{"compound": "Er3CuSnS7", "space_group": "P63, hexagonal", "system": "vacant erbium site (Va_Er)", "method": "r2SCAN with HSE06 band edges", "remark": "further charges may be stable; 4f levels left out", "transition level above valence band (-2/-3) [eV]": 1.33, "transition level below conduction band (-2/-3) [eV]": 1.15}